DFT results

Formula; Symmetry; System; Theory; Remark; Result
Au2O(SeO3)2; Pba2; at 300 kelvin; r2SCAN+rVV10; -; "lattice thermal conductivity κL 3.2 W m⁻¹ K⁻¹; isotopically pure lattice thermal conductivity 3.2 W m⁻¹ K⁻¹; phonon thermal conductivity for a grain size of 100 nm 2.4 W m⁻¹ K⁻¹; lattice component of thermal diffusivity 1.5 mm²/s; isochoric heat capacity per unit volume 2.18 MJ/(m³ K); heat-capacity-weighted anharmonic linewidth (% of frequency) 1.6"
TiV5; C2/m; (010) surface; r2SCAN meta-GGA; -; work function Φ 4.2 eV
YFe2Al; Pmma; -; r2SCAN meta-GGA; -; "elastic tensor component C44 68.3 GPa; elastic tensor component C55 25.6 GPa; elastic tensor component C66 85.4 GPa"
C10H10CuN6O6; P-1; -; HSE06 hybrid DFT; -; size of the largest magnetic moment inside any copper atomic sphere 0.72 Bohr magnetons
Nb2Cr3Si; P6_3/mmc; -; r2SCAN meta-GGA; -; density of states at the Fermi energy 0.38 per eV per atom
GeSiSe3; C2/m; Al-for-Si substitution; HSE06 hybrid DFT; further charges may be stable; "(0/1−) CTL above the VBM 0.11 eV; (0/1−) CTL below the CBM 1.43 eV"
La3ZnGa3; C2/m; -; r2SCAN meta-GGA; -; density of states at the Fermi energy 0.57 per eV per atom
BaLa2Te4; Pnma; -; HSE06 hybrid DFT; -; "calculated smallest direct band-gap energy Eg,dir 1.48 eV; calculated E_gap with SO coupling 1.28 eV"